First-principles data

At the r2SCAN+rVV10 level, monoclinic ordered ZnSnSb0.5As1.5 (C2) (at 600 K) shows a lattice thermal conductivity within one 100 nm grain (a) of 3.2 W/(m K), a lattice thermal conductivity within one 100 nm grain (b) of 3.1 W/(m K) and a lattice thermal conductivity within one 100 nm grain (c) of 3.2 W/(m K).
At the r2SCAN+U level, FePtSbO6 (P-31c) (at 300 K) shows a lattice thermal conductivity within one 100 nm grain (a) of 9.2 W/(m K), a lattice thermal conductivity within one 100 nm grain (b) of 9.2 W/(m K) and a lattice thermal conductivity within one 100 nm grain (c) of 6.7 W/(m K).
At the r2SCAN+rVV10 level, monoclinic Ba3LaS4 (P2/c) (at 600 K) (remark: metallic, and in good metals electrons carry most of the heat; the lattice part leaves out scattering by electrons, so may be too high) shows a lattice thermal conductivity within one 100 nm grain (a) of 2.4 W/(m K), a lattice thermal conductivity within one 100 nm grain (b) of 2.3 W/(m K) and a lattice thermal conductivity within one 100 nm grain (c) of 2.6 W/(m K).
At the r2SCAN+U level, triclinic MnFeTi2O6 (P1) (at 300 K) shows a lattice thermal conductivity within one 100 nm grain (a) of 5.1 W/(m K), a lattice thermal conductivity within one 100 nm grain (b) of 5.0 W/(m K) and a lattice thermal conductivity within one 100 nm grain (c) of 4.6 W/(m K).
According to r2SCAN+rVV10, trigonal GeSiTe3 (P-31m) (at 300 K) (remark: metallic, and in good metals electrons carry most of the heat; the lattice part leaves out scattering by electrons, so may be too high) has a lattice thermal conductivity within one 100 nm grain (a) of 2.2 W/(m K), a lattice thermal conductivity within one 100 nm grain (b) of 2.2 W/(m K) and a lattice thermal conductivity within one 100 nm grain (c) of 0.60 W/(m K).
According to DFT (r2SCAN), monoclinic PrEr3S6 (P2_1/m) (at 600 K) has a lattice thermal conductivity within one 100 nm grain (a) of 1.1 W/(m K), a lattice thermal conductivity within one 100 nm grain (b) of 1.9 W/(m K) and a lattice thermal conductivity within one 100 nm grain (c) of 1.4 W/(m K).
At the r2SCAN+rVV10 level, rhombohedral CdInSbSe (R3m) (at 300 K) shows a lattice thermal conductivity within one 100 nm grain (a) of 3.1 W/(m K), a lattice thermal conductivity within one 100 nm grain (b) of 3.1 W/(m K) and a lattice thermal conductivity within one 100 nm grain (c) of 2.6 W/(m K).
At the DFT (r2SCAN) level, trigonal AgZnRhF6 (P-31c) (at 300 K) shows a lattice thermal conductivity within one 100 nm grain (a) of 1.8 W/(m K), a lattice thermal conductivity within one 100 nm grain (b) of 1.8 W/(m K) and a lattice thermal conductivity within one 100 nm grain (c) of 0.85 W/(m K).